DFT results

| Formula | Functional | Result |
|---|---|---|
| P-3m1 Mg3Sb2(0001) on R-3c Al2O3(0001), fit 2 | r2SCAN+rVV10 with HSE06 band edges | hole barrier from Mg3Sb2 into Al2O3 4.69 eV; electron barrier from Al2O3 into Mg3Sb2 -2.99 eV |
| P42/mnm TiO2(110) on F-43m BP(110) | r2SCAN+rVV10 with HSE06 band edges | hole barrier from TiO2 into BP -1.93 eV; electron barrier from BP into TiO2 -0.51 eV |